Calculated properties

Crystal	Symmetry	Functional	ΔH$_f$ [eV per atom]
Sc$_3$Mn$_2$Ga$_9$ intermetallic	Immm, #71	r²SCAN	-0.47